Simulation summary

HfZrH₄ (#123) by DFT (LDA) → conventional cell volume (6 atoms) 51.21 Å³
CsKAgNbS4 (Fdd2) by r2SCAN+rVV10 → conventional cell volume 1896 Å³, number of formula units Z 8, volume per atom 29.62 Å³
PbB₂Se₂S₂ (#5) by PET-OMAD-S (machine-learned potential) → unit-cell volume 280.9 Å³, number of formula units Z 2
BaAg₅Zn₂ (#71) by DFT-PBEsol → unit-cell volume 323.3 Å³, number of atoms in the cell 16, volume per atom 20.21 Å³
Nb₂IrAl₃ (#194) by PET-OMat-S (machine-learned potential) → volume of the unit cell 189.1 Å³, number of formula units Z 2
Ag2TlInI4 (P2/m) by MACE-MPA-0 (machine-learned potential) → cell volume (Z = 1) 286.9 Å³
AgCuAlGaTe4 (I-4) by DFT (LDA) → unit cell volume (16 atoms) 446.5 Å³
GeNbO (#139) by DFT-r2SCAN → cell volume V (12 atoms) 160.3 Å³
NaBe₂B (#225) by DFT-r2SCAN → cell volume V (Z = 4) 154.6 Å³
Sn₂GeSi (#115) by DFT-PBEsol → cell volume V 110.7 Å³, number of atoms in the cell 4, volume per atom 27.69 Å³
LiScTe₂ (#166) by PET-MAD-S 1.6 (machine-learned potential) → volume of the unit cell (hexagonal axes, Z = 3) 312.5 Å³
MgCdZnS₃ (#160) by DFT-HSE06 → unit cell volume (hexagonal axes) 408.4 Å³, number of formula units Z 3, volume per atom 22.69 Å³
CsInO₂ (#166) by DFT-r2SCAN → unit cell volume (hexagonal axes, 12 atoms) 203.9 Å³, volume per atom 16.99 Å³
TiSiO₄ (titanium orthosilicate) (#65) by DFT-PBEsol → unit cell volume (12 atoms) 108.7 Å³
ZrVN₂ (#166) by DFT-PBEsol → volume of the unit cell (hexagonal axes, 12 atoms) 121.1 Å³, volume per atom 10.09 Å³
GaAl₄P₂As₃ (#160) by r2SCAN+SOC → unit-cell volume (hexagonal axes) 656.6 Å³, number of formula units Z 3
simple cubic elemental silicon by SCAN → cell volume (1 atom) 15.77 Å³, volume per atom 15.77 Å³
SrO (strontium monoxide) (#194) by rigid-ion Morse (force field) → unit cell volume 68.65 Å³, number of atoms in the cell 4
Na₂NiAlO₄ (#10) by r2SCAN+U → volume of the unit cell (Z = 1) 76.96 Å³
Au3TaSe3S (R3m) by DFT-r2SCAN → unit-cell volume (hexagonal axes, Z = 3) 660.1 Å³
Y4CuTe3 (Cmmm) by r2SCAN+rVV10 → conventional cell volume (16 atoms) 444.0 Å³
SrNi₄B (#74) by DFT-r2SCAN → volume of the unit cell 927.4 Å³, number of atoms in the cell 72
Cs2Zr3Se6 (Cm) by r2SCAN+rVV10 → unit cell volume (Z = 2) 657.6 Å³
Sc2CS (P63/mmc) by DFT-r2SCAN → unit cell volume 122.8 Å³, number of formula units Z 2, volume per atom 15.35 Å³